Simulation summary

- As<sub>4</sub>Be<sub>2</sub>GeSn [I-4]: r²SCAN bulk modulus 72 GPa